| Formula | Space group | Functional | Remark | Result |
|---|---|---|---|---|
| Rb3NpTi2O8 | P-3m1 | r2SCAN | - | unit cell volume (Z = 1) 252.1 Å³ |
| CaSiF6 | Fm-3m | r2SCAN+D4 | - | cell volume 483.9 Å³; number of formula units Z 4 |
| YPdAu2 | Pmmn | r2SCAN | - | unit cell volume (Z = 2) 150.5 Å³ |
| Ba2AgAs | Fm-3m | PBEsol | - | cell volume V 491.1 Å³; number of atoms in the cell 16; volume per atom 30.70 Å³ |
| salesite Cu(IO3)(OH) | - | r2SCAN | - | cell volume 350.0 Å³; number of formula units Z 4 |
| Ta14W | P42/mnm | r2SCAN | - | unit cell volume 548.4 Å³; number of formula units Z 2 |
| AuMnSi | F-43m | r2SCAN | - | cell volume V 214.6 Å³; number of atoms in the cell 12 |
| BaMn(CO3)F2 | P63/m | r2SCAN+U | - | unit cell volume (16 atoms) 206.2 Å³; volume per atom 12.89 Å³ |
| NiZn | R-3m | vdW-DF-cx | - | cell volume (hexagonal axes, Z = 3) 70.91 Å³ |
| hexagonal NbB2 | - | PBE | - | volume of the conventional unit cell (Z = 1) 27.80 Å³ |
| rhombohedral Al4C3 | - | PET-OMat-S (machine-learned potential) | - | unit cell volume (hexagonal axes, Z = 3) 244.8 Å³; volume per atom 11.66 Å³ |
| Cs2ZrPAs | Immm | SevenNet-l3i5 (machine-learned potential) | doubtful: it relaxed to a cell whose proportions differ from the given one's by over 8% | cell volume (10 atoms) 443.4 Å³ |
| RuIrGa2 | P4/mmm | GAM | - | volume of the unit cell 55.67 Å³; number of formula units Z 1 |
| Ta5ZrCN2 | P3m1 | PET-OMat-S (machine-learned potential) | - | volume of the unit cell (9 atoms) 126.4 Å³ |
| NbVW2Ti4C8 | C2/m | MACE-MPA-0 (machine-learned potential) | - | unit cell volume (32 atoms) 325.8 Å³ |
| Ga3AlIn2N6 | P31m | PET-OMat-S (machine-learned potential) | - | volume of the conventional unit cell (Z = 1) 154.6 Å³ |
| VBrCl | P3m1 | rVV10 | not the ground state | unit cell volume (Z = 1) 71.02 Å³ |
| InAlAsSb | P3m1 | PBEsol | - | conventional cell volume 114.0 Å³; number of atoms in the cell 4 |
| RuAl3 | P42/mnm | r2SCAN+rVV10 | - | volume of the unit cell 274.7 Å³; number of formula units Z 4 |
| Cs2Ca2AsSb | P4mm | PBEsol | - | cell volume V 232.1 Å³; number of formula units Z 1; volume per atom 38.69 Å³ |
| In3Cu5O4 | C2/m | PBE | - | unit cell volume (Z = 2) 425.3 Å³ |
| HfFeNiSi2 | I-4m2 | HSE06 | - | conventional cell volume (Z = 2) 131.3 Å³ |
| WMo2S2Se4 | Cm | PET-OMAD-S+D3(BJ) (machine-learned potential) | - | unit cell volume (18 atoms) 322.1 Å³; volume per atom 17.89 Å³ |
| Cs3BS3 | P63/m | r2SCAN | - | unit cell volume 727.1 Å³; number of atoms in the cell 14 |